Crystal & Symmetry & Theory & C_V,m at 50 K [J/(mol K)] & C_V,m at 100 K [J/(mol K)] & C_V,m at 200 K [J/(mol K)] & C_V,m at 298 K [J/(mol K)] & C_V,m at 600 K [J/(mol K)] & C_V,m at 1000 K [J/(mol K)] & measured \\
\hline
trigonal ZnMnTeO₆ & P3̄1c & r²SCAN+U & 19.8 & 56.7 & 119.7 & 160.2 & 204.3 & 216.9 & - \\
BaBe2Si2O7 & Pnma & r²SCAN & 26 & 65 & 132 & 182 & 256 & 282 & - \\
orthorhombic SrB₅O₇F₃ & Cmc2₁ & r²SCAN & 35 & 85 & 160 & 219 & 322 & 366 & - \\
Rb2LuScS4 & P-3m1 & r²SCAN+rVV10 & 57.6 & 121.6 & 172.0 & 186.4 & 196.0 & 198.4 & - \\
monoclinic Cr₂VS₄ & C2/m & r²SCAN & 18.9 & 70.0 & 131.6 & 152.6 & 168.7 & 172.2 & - \\
tetragonal Ag₂BeSnS₄ & I4̄2m & r²SCAN & 61.6 & 105.6 & 157.6 & 176.8 & 193.6 & 197.6 & - \\
hexagonal TaRu₇ & P6̄m2 & r²SCAN & 40.8 & 120.8 & 173.6 & 187.2 & 196.8 & 198.4 & - \\
orthorhombic BaTb₂ZnO₅ & Pnma & r²SCAN & 40.5 & 95.4 & 161.1 & 189.9 & 214.2 & 220.5 & - \\
MgGeO3 & Pbca & r²SCAN & 8.0 & 30.5 & 68.0 & 89.0 & 112.5 & 120.0 & - \\
C6H12MnN8O4 & P-1 & r²SCAN+rVV10 & 71 & 155 & 264 & 347 & 508 & 617 & - \\
monoclinic YAuO₃ & P2₁/m & r²SCAN & 17.0 & 42.0 & 78.0 & 97.5 & 116.5 & 121.5 & - \\
orthorhombic DyCuS₂ & Pnma & r²SCAN & 32.4 & 60.8 & 85.6 & 92.8 & 98.0 & 99.2 & - \\
Ca2GeS4 & Pnma & r²SCAN+rVV10 & 37.8 & 89.6 & 140.0 & 157.5 & 170.1 & 172.9 & - \\
tavorite-type LiV(PO₄)F & - & r²SCAN+U & 13.6 & 48.8 & 104.8 & 136.0 & 176.0 & 190.4 & - \\
monoclinic Pb₂Ge(SeO₃)₄ & P2₁/c & r²SCAN & 91 & 180 & 296 & 363 & 437 & 460 & - \\
Al2SiO4F2 & Pnma & r²SCAN & 5.4 & 33.3 & 99.0 & 142.2 & 196.2 & 213.3 & heat capacity 153.8 J/(mol K) (topaz, 285 to 373 K, mean over range, colourless transparent) \\
orthorhombic BaGd₂S₄ & Pnma & r²SCAN+rVV10 & 52.5 & 109.2 & 151.9 & 163.8 & 171.5 & 173.6 & - \\
orthorhombic Na₂CoS₂ & Ibam & r²SCAN & 34.0 & 75.5 & 107.0 & 116.0 & 122.5 & 124.0 & - \\
tetragonal Sr₂CuO₂Br₂ & I4/mmm & r²SCAN+rVV10 & 48.3 & 101.5 & 143.5 & 158.2 & 170.1 & 172.9 & - \\
triclinic C₁₀H₁₂O₁₄Y₂ & P1̄ & r²SCAN+rVV10 & 84 & 198 & 342 & 445 & 650 & 775 & - \\
monoclinic Sr₆Te₃SeS₂ & C2/m & r²SCAN+rVV10 & 131 & 232 & 280 & 290 & 296 & 299 & - \\
orthorhombic GdY₃V₄O₁₆ & C222 & r²SCAN & 65 & 199 & 360 & 444 & 545 & 576 & - \\
orthorhombic La₂PtO₄ & Cmce & r²SCAN & 32.9 & 74.2 & 123.9 & 146.3 & 166.6 & 171.5 & - \\
orthorhombic BaIn₂O₄ & Pnma & r²SCAN & 27.3 & 68.6 & 123.2 & 146.3 & 166.6 & 171.5 & - \\